DFT results

Calculations on C14 Al2Hf with r²SCAN yield a total spin moment per formula unit of 0.00 μB. With r²SCAN, we obtain for InRhTi6 (Pm-3) (remark: the magnetic order is undecided) a total spin moment per formula unit of 3.41 μB. Calculations on NiMnGe (F-43m) with r²SCAN yield a total spin moment per formula unit of 3.39 μB. With r2SCAN+U, we obtain for Rb2AgNiF5 (P4/mmm) a total spin moment per formula unit of 0.00 μB. With WC, we obtain for Ti3Mo (Fm-3m) a total spin moment per formula unit of 1.40 μB. Calculations on Ga3MnCa (P4/mmm) with GGA-PBE (remark: another spin order may be lower) yield a total spin moment per formula unit of 0.97 μB. Calculations on MnRaP2O7 (P-1) with r2SCAN+U yield a total spin moment per formula unit of 0.00 μB. With r²SCAN, we obtain for Fe2RuRh (Fm-3m) a total spin moment per formula unit of 9.01 μB. Calculations on FeBeCl4 (Cmcm) with r2SCAN+rVV10 yield a total spin moment per formula unit of 0.00 μB. With revTPSS, we obtain for VNbTiN3 (C2) (remark: another spin order may be lower) a total spin moment per formula unit of 0.87 μB. With r²SCAN, we obtain for ScLaSi (I4/mmm) a total spin moment per formula unit of 1.01 μB. With rev-vdW-DF2, we obtain for TiZnBi2O6 (I4mm) a total spin moment per formula unit of 0.00 μB. With GGA-PBEsol, we obtain for Fe2Ba2OS2F2 (I4/mmm) (remark: other calculations of this phase find no net moment) a total spin moment per formula unit of 7.80 μB. With r²SCAN, we obtain for NpN2 (Fm-3m) a total spin moment per formula unit of 1.00 μB. With PW91, we obtain for VSc2 (P-6m2) (remark: another spin order may be lower) a total spin moment per formula unit of 1.00 μB. With vdW-DF-cx, we obtain for Sn2Bi2Se5 (P-3m1) a total spin moment per formula unit of 0.00 μB. With r2SCAN+rVV10, we obtain for AlDyCO (P63mc) (remark: 4f moments left out) a total spin moment per formula unit of 0.00 μB. With optB86b-vdW, we obtain for MnCd2Cl6 (P-31m) (remark: another spin order may be lower) a total spin moment per formula unit of 5.00 μB. Calculations on Bi2MnCa3O9 (P-3m1) with r²SCAN (remark: another spin order may be lower) yield a total spin moment per formula unit of 3.25 μB. Calculations on PrB6 (Pm-3m) with r2SCAN+rVV10 (remark: other calculations of this phase find no net moment) yield a total spin moment per formula unit of 2.40 μB. Calculations on MoTl2NaF6 (Fm-3m) with GGA-PBE yield a total spin moment per formula unit of 0.00 μB. With HSE, we obtain for Ca4SrO5 (I4/m) a total spin moment per formula unit of 0.00 μB. With r²SCAN, we obtain for Co5O8 (F-43m) a total spin moment per formula unit of 1.98 μB. With r²SCAN, we obtain for Be8BCl3F16 (P6/m) a total spin moment per formula unit of 0.00 μB.